{"formula": "Sn2GeSi", "sg": "I-42d", "xc": "r2SCAN", "G-modulus [GPa]": 39.3, "Young's modulus of elasticity [GPa]": 96.6, "ν": 0.23, "crystal density [g/cm^3]": 5.02, "hydrostatic bulk modulus [GPa]": 59.1, "universal elastic anisotropy index": 0.37}
{"formula": "Mg2NiGa3", "sg": "Cmcm", "xc": "r2SCAN", "G-modulus [GPa]": 36.6, "Young's modulus of elasticity [GPa]": 96.2, "ν": 0.31, "crystal density [g/cm^3]": 5.53, "hydrostatic bulk modulus [GPa]": 85.6, "universal elastic anisotropy index": 0.71}
{"formula": "La2NiB10", "sg": "Pbam", "xc": "r2SCAN", "G-modulus [GPa]": 159, "Young's modulus of elasticity [GPa]": 371, "ν": 0.17, "crystal density [g/cm^3]": 5.45, "hydrostatic bulk modulus [GPa]": 187, "universal elastic anisotropy index": 0.19}
{"formula": "La8Zn7C8Sb", "sg": "Cm", "xc": "PBEsol", "G-modulus [GPa]": 24, "Young's modulus of elasticity [GPa]": 64}
{"formula": "Ba13Au2", "sg": "P-1", "xc": "r2SCAN", "G-modulus [GPa]": 4.8, "Young's modulus of elasticity [GPa]": 12.2, "ν": 0.27, "crystal density [g/cm^3]": 3.94, "hydrostatic bulk modulus [GPa]": 8.9, "universal elastic anisotropy index": 2.9}
{"formula": "FeRh4CuGa2", "sg": "P4/mmm", "xc": "r2SCAN", "G-modulus [GPa]": 91.3, "Young's modulus of elasticity [GPa]": 240, "ν": 0.32, "crystal density [g/cm^3]": 10.5, "hydrostatic bulk modulus [GPa]": 217, "universal elastic anisotropy index": 0.49}
{"formula": "La4SbP2Se", "sg": "P2/m", "xc": "r²SCAN+rVV10", "G-modulus [GPa]": 42.0, "Young's modulus of elasticity [GPa]": 105, "ν": 0.26, "crystal density [g/cm^3]": 5.76, "hydrostatic bulk modulus [GPa]": 71.8, "universal elastic anisotropy index": 1.1}
{"formula": "Ni7SnO16", "sg": "P-3m1", "xc": "r²SCAN+U+rVV10", "G-modulus [GPa]": 52, "Young's modulus of elasticity [GPa]": 129}
{"formula": "SrPtSb", "sg": "P63/mmc", "xc": "r²SCAN+rVV10", "G-modulus [GPa]": 26.9, "Young's modulus of elasticity [GPa]": 71.7, "ν": 0.33, "crystal density [g/cm^3]": 8.37, "hydrostatic bulk modulus [GPa]": 61.6, "universal elastic anisotropy index": 0.77}
{"formula": "Y3SbP2", "sg": "P-3m1", "xc": "r2SCAN", "G-modulus [GPa]": 51.8, "Young's modulus of elasticity [GPa]": 128, "ν": 0.23, "crystal density [g/cm^3]": 4.98, "hydrostatic bulk modulus [GPa]": 80.3, "universal elastic anisotropy index": 0.63}
{"formula": "Ho2ZrS5", "sg": "Pnma", "xc": "r2SCAN", "G-modulus [GPa]": 49.4, "Young's modulus of elasticity [GPa]": 126, "ν": 0.27, "crystal density [g/cm^3]": 5.99, "hydrostatic bulk modulus [GPa]": 92.2, "universal elastic anisotropy index": 0.10}
{"formula": "Ce2YPaO8", "sg": "I-4m2", "xc": "r2SCAN", "G-modulus [GPa]": 84, "Young's modulus of elasticity [GPa]": 221}